Within DFT (PBEsol), cubic Ba1 Fe4 In1 O7 [F4̄3m, No. 216] (remark: not the ground state) is found to have a cell volume (52 atoms) of 681.6 Å³.

Within PET-OMat-S (machine-learned potential), tetragonal Ir1 Ta4 [I4/m, No. 87] is found to have a cell volume of 173.6 Å³ and a number of atoms in the cell of 10.

Within MACE-MPA-0 (machine-learned potential), tetragonal C1 O4 Si1 [I4̄, No. 82] is found to have a cell volume (12 atoms) of 129.6 Å³.

Within DFT (PBEsol), Ga5PAs3Sb [R3m] is found to have a cell volume (hexagonal axes, 30 atoms) of 698.4 Å³.

Within DFT (r2SCAN), monoclinic Cd3 Cs1 Li1 O4 [C2/m, No. 12] is found to have a cell volume of 574.6 Å³ and a number of formula units Z of 4.

L12 Ni₃Co was studied in hybrid DFT (HSE06), where its cell volume equals 44.32 Å³, its number of atoms in the cell equals 4 and its volume per atom equals 11.08 Å³.

monoclinic Ba1 Pd4 Se6 [C2/m, No. 12] was studied in DFT (r2SCAN), where its cell volume (22 atoms) equals 543.4 Å³.

Within DFT (r2SCAN), TaSi [C2/m] is found to have a cell volume (Z = 80) of 2464 Å³.

Within DFT (r2SCAN), tetragonal B1 F4 Ga1 [I4̄2m, No. 121] is found to have a cell volume of 181.4 Å³, a number of atoms in the cell of 12 and a volume per atom of 15.11 Å³.

Within HSE06+D3, rhombohedral YInO₃ (yttrium indium oxide) [R3̄, No. 148] is found to have a cell volume (hexagonal axes) of 398.1 Å³ and a number of formula units Z of 6.

Within rVV10, TiPtS2Se2 [P-3m1] is found to have a cell volume of 127.1 Å³ and a number of formula units Z of 1.

orthorhombic As1 Mg1 Te1 [Pmn2₁, No. 31] was studied in SG4 (remark: doubtful: it relaxed to a cell whose proportions differ from the given one's by over 8%), where its cell volume equals 144.2 Å³ and its number of formula units Z equals 2.

Within DFT (r2SCAN), monoclinic Eu2 O9 Sc5 [C2/m, No. 12] is found to have a cell volume of 393.3 Å³ and a number of formula units Z of 2.

infinite-layer SrCuO2 [P4/mmm] was studied in CHGNet 0.3.0 (machine-learned potential), where its cell volume (4 atoms) equals 54.27 Å³ and its volume per atom equals 13.57 Å³.

tetragonal Al3 In1 Sb4 [I4̄2m, No. 121] was studied in mBEEF, where its cell volume equals 490.4 Å³ and its number of formula units Z equals 2.

rhombohedral ordered ZnS₀.₆Se₀.₄ [R3m, No. 160] was studied in DFT (PBE), where its cell volume (hexagonal axes) equals 646.4 Å³ and its number of atoms in the cell equals 30.